First-principles data

Task: estimate the PBEsol result for TiNb2Mo3 (space group No. 123).
Answer: bulk resistivity × MFP, basal plane 5.458 10⁻¹⁶ Ω m², c-axis resistivity scaling figure of merit (ρ0λ) 6.559 10⁻¹⁶ Ω m², Poisson's ratio (Hill) 0.388, polycrystalline longitudinal elastic wave velocity vl 5.591 km/s, shear sound speed (polycrystalline) 2.392 km/s and elastic Debye temperature θD 319.6 K

Task: estimate the r2SCAN + SOC result for Na2Cu(SeO4)2 (space group No. 2).
Answer: μ₀M_spin 0.06 T

Task: estimate the r2SCAN+rVV10 result for Fr2TcCl6 (space group No. 225) (at 300 K).
Answer: cutoff frequency for 50% of the phonon heat transport in 100 nm grains 28 cm⁻¹ and cutoff frequency for 90% of the phonon heat transport in 100 nm grains 52 cm⁻¹

Task: estimate the r2SCAN+U shifted to the HSE06 gap result for BaSr2Mn2Si4O14 (space group C2).
Answer: direct optical absorption onset E_onset at 1 μm⁻¹ 3.63 eV, computed E_onset − Eg 0.07 eV, direct optical absorption onset E_onset at 10 μm⁻¹ 4.31 eV, α_dir(589 nm) 0.00 per μm and ideal solar cell efficiency η (thickness L = 0.5 μm, direct absorption) 0.4 %

Task: estimate the r2SCAN+rVV10 result for K2Ag2TiS4 (space group No. 132).
Answer: density of states effective mass for electrons 1.4 m_e, effective conduction band density of states (300 K) 4.3e+19 cm^-3, energy separation between the two lowest conduction bands 0.14 eV, effective mass (holes) 0.69 m_e, mh* (DOS) 0.75 m_e and valence-band effective DOS at 300 K 1.6e+19 cm^-3

Task: estimate the r2SCAN result for CuMoO3 (space group No. 2).
Answer: volumetric mass density 5.16 g/cc, energy above the convex hull of competing phases 41 meV atom⁻¹, energy of cohesion 5.23 eV/atom and DOS(EF) 0.13 per eV per atom

Task: estimate the r2SCAN result for Sc6Co5Ru (space group No. 71).
Answer: D(EF) 0.26 per eV per atom

Task: estimate the rev-vdW-DF2 result for a nanosheet of 1T-TiS2 (space group No. 164) (3 layers).
Answer: cleaving energy 0.40 J/m^2

Task: estimate the PBEsol result for wurtzite SiGe (space group P63mc) (+3.6% shear strain between [11-20] and [0001]).
Answer: lowest zone-center optical phonon frequency (negative if imaginary) 65.82 cm⁻¹

Q: What does r2SCAN give for LiPbNdIrO6 (space group No. 4)?
A: The volumetric mass density is 8.72 g/cc and the energy above the convex hull of competing phases is 18 meV atom⁻¹.

Q: What does r2SCAN give for Mn2Ni3Ga (space group No. 164)?
A: The unscreened Drude plasma frequency ħω_p is 5.94 eV, the minimum unscreened plasma energy over polarizations is 5.11 eV, the ħω of the lowest plasmon is 15.17 eV, the plasmonic quality factor −ε1/ε2 at 633 nm is 0.03, the solar absorptance αs (opaque) is 41 % and the light transmittance τv of a 10 nm layer is 34 %.

Q: What does r2SCAN give for Ca2RhIr4B4 (space group No. 69)?
A: The interband ε2 at 0.5 eV is 24, the interband ε2 at 0.75 eV is 17, the interband ε2 at 1 eV is 16, the interband ε2 at 1.25 eV is 19, the interband ε2 at 1.5 eV is 22 and the interband ε2 at 2 eV is 16.